compound & space group & system & method & result \\
\hline
beta-Si3N4 & P63/m & -1.5% uniaxial strain along [0001] & GFN1-xTB (tight binding) & hole mass (harmonic mean over directions) 1.740 m_e; energy relative to the unstrained cell 2.640 meV/atom; uniaxial stress, positive in tension -5.004 GPa \\
Cu5ScSe4 & I-4 & - & r²SCAN+rVV10 & bulk modulus 70 GPa \\